NbPd$_{2}$Al (P4/mmm) by AM05 => volume 15 Å^3/atom
Ga4Al3P6As (R3m), -1% biaxial strain in the (10-10) plane by r2SCAN => volume 20 Å^3/atom
ordered RbSe$_{0.5}$S$_{0.5}$ (P31m) by r2SCAN+rVV10 => volume 36 Å^3/atom
Li$_{3}$ScTi$_{4}$Co$_{2}$Ni$_{3}$Ge$_{5}$ (C2) by r2SCAN+rVV10 => volume 13 Å^3/atom
MgSi$_{16}$O$_{32}$ (P2/m) by r2SCAN => volume 17 Å^3/atom
Ga$_{4}$N$_{3}$F$_{3}$ (Cm) by WC => volume 11 Å^3/atom
Ba2Au3Pb (Pmm2) by BEEF-vdW => volume 32 Å^3/atom
B2 RhAl (Pm-3m) by PBEsol => volume 13 Å^3/atom
Zr$_{3}$Ru$_{4}$In (R$\bar{3}$m) by r2SCAN => volume 17 Å^3/atom
PdPtSn$_{2}$S$_{8}$ (P$\bar{1}$) by PET-MAD-S 1.6+D3(BJ) (machine-learned potential) => volume 21 Å^3/atom
BaSrHgSn (P4/nmm) by r2SCANh => volume 35 Å^3/atom
Zr3Ti3Sn2 (P-6m2), 1 + 1 superlattice by MACE-MPA-0 (machine-learned potential) => volume 20 Å^3/atom